Simulation summary

AuAsTe4 [C2/m, monoclinic], under uniaxial strain of +0.75% in the [100] direction by DFT-PBEsol => maximum first-shell bond length around gold 2.844 Å, avg. transverse strain εT -0.307 %